DFT results

| Formula | Symmetry | Method | Result |
|---|---|---|---|
| Sr2AuIn2 | Amm2 | r2SCAN meta-GGA | states at Fermi level with spin-orbit coupling 0.45 per eV per atom |
| Ir5Rh4V4 | I4/m, no. 87 | r2SCAN meta-GGA | states at Fermi level with spin-orbit coupling 0.85 per eV per atom; cohesive energy with spin-orbit coupling 5.95 eV/atom |
| AlFePu | C2/m, no. 12 | r2SCAN meta-GGA | states at Fermi level with spin-orbit coupling 0.79 per eV per atom |
| CrW2V3 | Cmmm, no. 65 | r2SCAN meta-GGA | states at Fermi level with spin-orbit coupling 0.80 per eV per atom; cohesive energy with spin-orbit coupling 5.44 eV/atom |
| Pb2AgK | Cmcm, no. 63 | r2SCAN meta-GGA | states at Fermi level with spin-orbit coupling 0.25 per eV per atom |
| Hg3AuBr | R-3m, no. 166 | r2SCAN+rVV10 | states at Fermi level with spin-orbit coupling 0.17 per eV per atom |
| Bi2IrTi6 | P-62m, no. 189 | r2SCAN meta-GGA | states at Fermi level with spin-orbit coupling 0.44 per eV per atom |
| SnCuPd4 | C2/m, no. 12 | r2SCAN meta-GGA | states at Fermi level with spin-orbit coupling 0.39 per eV per atom |